First-principles data

We ran r²SCAN with spin–orbit coupling on electron transport in orthorhombic ordered Hg0.5Zn0.5Se (space group Pna21) (remark: The undoped crystal's own electrons and holes change the coefficient by 10 μV/K or more up to 10¹⁸ per cm³ at 900 K, and the second set's often at heavier doping and lower temperature too. Those values hang on the gap, and on giving electrons and holes the same relaxation time. r2SCAN usually makes a gap too narrow. HSE06 gives these bands a gap of 0.97 eV) and found that its 600 K Seebeck coefficient when doped to 1e+18 carriers per cubic centimeter is -235 μV/K and its 600 K Seebeck coefficient when doped to 1e+19 carriers per cubic centimeter is -94 μV/K.
When cubic rubidium technetium iodide (Rb2TcI6) (space group Fm-3m) is calculated with r²SCAN+rVV10, the average spin moment per Tc atom including induced moments is 3 μB.
When MgCr2O4 (space group Fd-3m) is calculated with r²SCAN+U shifted to the HSE06 gap, the photon energy hν at the 10 per micron onset of direct absorption is 5.36 eV, the absorption coefficient at 589 nm from direct transitions is 0.00 per μm and the ideal solar cell efficiency for a 0.5 μm thick absorber with direct absorption only is 0.0 %.
When P63mc CuI(10-10) on P-3m1 La2O2Se(0001) is calculated with r²SCAN+rVV10, the ideal work of separation is 0.75 J m-2, the shortest interfacial contact distance is 1.93 Å and the interfacial dipole energy is 1.24 eV.
We ran r2SCAN on the (110) surface of La2AsSb (space group P4/mmm) (15.7 Å film) and found that its work function φ is 3.93 eV.
We ran r2SCAN on rhombohedral potassium protactinium nitride (KPaN2) (space group R-3m) and found that its Vzz(N) is 2.05 ×10²¹ V/m², its ηQ(N) is 0.00, its magnitude of the N quadrupole coupling constant is 1.01 MHz and its max. NQR freq. (N) is 0.758 MHz.
We ran r2SCAN on orthorhombic lanthanum iron boride (La3Fe8B6) (space group Fmmm) and found that its maximum spin moment within an atomic sphere is 2.39 μB.
When monoclinic ordered In0.75Ga0.25Te0.25S0.75 (space group Pm) (under biaxial strain of +1.5% in the (001) plane) is calculated with PBEsol (remark: doubtful), the static relative permittivity is 22.9.
We ran r2SCAN on triclinic Sn2Si2O7 (space group P-1) and found that its average Bader volume of Sn is 15.6 Å³, its average Bader volume of Si is 2.8 Å³ and its average Bader volume of O is 14.5 Å³.
We ran r2SCAN on monoclinic silver rhodium fluoride (Ag3RhF7) (space group Cm) and found that its total magnetic moment per atom is 0.09 Bohr magnetons per atom.
When tetragonal Ag2CdSiTe4 (space group I-42m) is calculated with PBEsol, the lowest Γ-point phonon frequency excluding acoustic modes (imaginary reported as negative) is 26.99 cm-1.
We ran r2SCAN on cubic Mg-V-Al compound Mg3V2Al18 (space group Fd-3m) and found that its CIELAB lightness is 86, its CIELAB a* is -1, its CIE 1976 b* coordinate is -2 and its CIELAB chroma C* is 3.
We ran HSE06 on Sb on S's site in Sb2S3 (space group P-1) (site 2i at 0.28 0.43 0.61) (remark: further charges may be stable) and found that its ε(+3/+1) − Ev is 0.42 eV, its Ec − ε(+3/+1) is 2.02 eV, its ε(+1/-1) − Ev is 1.32 eV and its Ec − ε(+1/-1) is 1.12 eV.
When Hf2Zn2In (space group Cmmm) is calculated with r2SCAN, the 5d-projected electron count per Hf site in the occupied bands is 3.4, the EF-referenced center of mass of the occupied Hf 5d partial DOS is -1.86 eV, the 3d-projected electron count per Zn site in the occupied bands is 9.9, the EF-referenced center of mass of the occupied Zn 3d partial DOS is -7.37 eV, the 5s-projected electron count per In site in the occupied bands is 1.1 and the EF-referenced center of mass of the occupied In 5s partial DOS is -6.33 eV.
When tetragonal Sr-Y-Pd compound SrY4Pd5 (space group P4/mmm) is calculated with r2SCAN, the reflectivity for light of wavelength 450 nm is 36 %, the reflectivity for light of wavelength 550 nm is 52 %, the reflectivity for light of wavelength 633 nm is 61 % and the reflectivity for light of wavelength 650 nm is 62 %.
When As_{i} in monoclinic AuAsO4 (space group C2/c) (at the chemical potentials of the host's decomposition phases) is calculated with r²SCAN with HSE06 band edges (remark: further charges may be stable), the E_f(q = +3, EF = E_VBM) is 0.48 eV.
We ran r²SCAN+rVV10 on V3WAl2C2 (space group P3m1) and found that its E_form is -0.46 eV atom⁻¹.
We ran r2SCAN on orthorhombic titanium gallium carbide (Ti6GaC4) (space group Cmcm) and found that its incompressibility is 197 GPa.
We ran r²SCAN+rVV10 on Ag2MnP2S6 (space group C2/c) and found that its E_hull is 0.0 meV/atom, its cohesive energy of the solid is 3.67 eV atom⁻¹ and its calculated density is 3.85 g/cm3.
When tetragonal Ca-Pt-Ga compound Ca5PtGa2 (space group I4/mcm) is calculated with r2SCAN, the ε1 at 633 nm is -4.0 and the imaginary dielectric function ε2(633 nm) is 11.
We ran r²SCAN+rVV10 on BaPuBr6 (space group R-3) and found that its valence-band effective DOS at 300 K is 2.2e+20 cm^-3, its energy separation to the next valence band of the same spin is 0.09 eV and its energy separation between the spin-up and spin-down valence-band maxima is 0.32 eV.
We ran HSE06 on the (001) surface of Pt3Sn4 (space group C2/m) (10.8 Å film) (remark: doubtful: it includes the strain energy of another functional's geometry) and found that its surface energy γ is 0.90 J m-2.
We ran r2SCAN on monoclinic potassium thallium titanium oxide (KTlTiO3) (space group C2/c) and found that its splitting of the top two valence bands is 0.00 eV.
When tetragonal Zr-Ir-Ga compound Zr2IrGa8 (space group P4/mmm) is calculated with r2SCAN, the elastic tensor component C11 is 181 GPa, the elastic tensor component C12 is 69.9 GPa, the elastic tensor component C13 is 83.1 GPa, the elastic tensor component C33 is 197 GPa, the elastic tensor component C44 is 48.3 GPa and the elastic tensor component C66 is 36.4 GPa.